DFT results

* chromium rhodium oxide CrRh$_{3}$O$_{6}$ in R3, temperature: 300, mass of: Cr, mass: 69.7: Boltzmann equation in r2SCAN, with Cr's mass set to 69.7 mean relative phonon linewidth at 300 K (BTE, r2SCAN, one element's mass changed) 0.40 %, coherence fraction κ$_{C}$/(κ$_{P}$ + κ$_{C}$) at 300 K from r2SCAN BTE calculations with one element's mass modified 0.00 %, relative weight of four-phonon processes in the scattering of heat-conducting phonons at 300 K after changing the mass of one atomic species (r2SCAN Boltzmann transport) 2.0 %, Λ$_{50}$ at 300 K (phonon BTE, r2SCAN, mass of one element changed) 197.4 nm
* LaSe2F in C2/m: r²SCAN linear pressure coefficient of E$_{g}$ -70.4 meV/GPa, calculated band gap volume deformation potential 3.49 eV, calculated a$_{V}$ (lowest direct gap) 3.04 eV, bulk modulus B 49.6 GPa
* HfPd$_{5}$ intermetallic in Cmmm: DFT-LDA formation energy -0.7 eV atom⁻¹
* lanthanum cobalt ruthenium boride LaCoRu$_{2}$B$_{2}$ in Cmmm: r²SCAN (remark: metallic, and in good metals electrons carry most of the heat) B/G 1.99, longitudinal wave velocity 6.14 km s⁻¹, transverse wave speed c$_{T}$ 3.37 km s⁻¹, average sound velocity 3.76 km s⁻¹, θ$_{Debye}$ 477 K, κ$_{min}$ 1.3 W/(m K)
* cadmium hydrazinium sulfate in P$\bar{1}$: r2SCAN+rVV10 shifted to the HSE06 gap 589 nm refractive index for polarization 26° off the c-axis 1.62, n(589 nm) at 45° from the a axis 1.63, principal refractive index at 589 nm (43° from b) 1.63
* VPb$_{2}$O$_{2}$F$_{5}$ in P$\bar{1}$, electrons: r2SCAN + SOC (remark: The electrons are so heavy that they may hop rather than move in bands, which the calculation assumes) (S²σ/τ)_max at T = 300 K 7.0 ×10¹⁰ W/(m K² s), (S²σ/τ)_max at T = 600 K 7.1 ×10¹⁰ W/(m K² s), (S²σ/τ)_max at T = 900 K 6.3 ×10¹⁰ W/(m K² s)
* EuZn$_{2}$ intermetallic in Imma: r²SCAN maximum integrated spin magnetization within an atomic sphere 6.82 μ_B
* Co3Ni7 in Amm2, +1% uniaxial strain along [100]: EAM (force field) strain energy 0.898 meV/atom, axial stress under uniaxial loading (tensile positive) 2.588 GPa
* C$_{5}$FeO$_{5}$ in C2/c: HSE06+BSE energy of the lowest optically active exciton 2.345 eV
* Ca3Ni2Zn2As4 in P-3m1: r²SCAN (remark: metallic, and in good metals electrons carry most of the heat) B/G 1.81, longitudinal wave velocity 5.03 km s⁻¹, transverse wave speed c$_{T}$ 2.84 km s⁻¹, average sound velocity 3.16 km s⁻¹, θ$_{Debye}$ 347 K, κ$_{min}$ 0.81 W/(m K)
* Sc2Co12As7 in P-6: r²SCAN intraband plasma frequency 1.47 eV, rms band velocity at the Fermi level 1.67 ×10⁵ m/s, ρ$_{0}$ × λ 42.6 ×10⁻¹⁶ Ω m², minimum plasma frequency 1.39 eV, ħω_p (max) 1.61 eV, resistivity–mean free path product along the best axis 34.4 ×10⁻¹⁶ Ω m²
* Cu3SbTe4 in Pmn21: r2SCAN+rVV10 intraband plasma frequency 1.86 eV, rms band velocity at the Fermi level 3.06 ×10⁵ m/s, ρ$_{0}$ × λ 45.4 ×10⁻¹⁶ Ω m², minimum plasma frequency 1.46 eV, ħω_p (max) 2.16 eV, resistivity–mean free path product along the best axis 33.6 ×10⁻¹⁶ Ω m²